DFT results

## Ni2Pd2Cu (Cmmm)
DFT-r2SCAN results
unit-cell volume: 127.0 Å³
number of formula units Z: 2

## Ag1 Zn3 (P63/mmc, No. 194)
DFT-r2SCAN results
cell volume: 118.7 Å³
number of formula units Z: 2
volume per atom: 14.84 Å³

## TaWSi4 (C2/m)
DFT-PBE results
unit cell volume (Z = 2): 170.4 Å³

## Mo3 N4 Ti1 (P-6m2, No. 187)
MACE-MPA-0 (machine-learned potential) results
unit-cell volume: 79.45 Å³
number of formula units Z: 1
volume per atom: 9.931 Å³

## CuSi2 (P4/mmm)
WC results
unit cell volume: 41.64 Å³
number of atoms in the cell: 3

## MgMnSi (P4/nmm)
DFT-r2SCAN results
cell volume (6 atoms): 100.2 Å³
volume per atom: 16.70 Å³

## Mg1 Si2 Sr1 Zn2 (P-3m1, No. 164)
DFT-r2SCAN results
volume of the conventional unit cell (6 atoms): 120.8 Å³

## Cl5 Cs2 Tl1 (I4mm, No. 107)
DFT-HSE06 results
conventional cell volume (16 atoms): 617.8 Å³
volume per atom: 38.61 Å³

## Mo1 N2 Ti1 (P-3m1, No. 164)
DFT-PBEsol results
conventional cell volume: 38.45 Å³
number of atoms in the cell: 4

## Ru1 Sn1 (P213, No. 198)
DFT-r2SCAN results
unit cell volume: 137.0 Å³
number of atoms in the cell: 8

## O4 Ti1 Zr1 (I-4m2, No. 119)
MACE-MPA-0 (machine-learned potential) results
unit-cell volume (12 atoms): 161.0 Å³
volume per atom: 13.41 Å³

## B20 MnSi
DFT-PBE results
unit cell volume: 92.21 Å³
number of formula units Z: 4
volume per atom: 11.53 Å³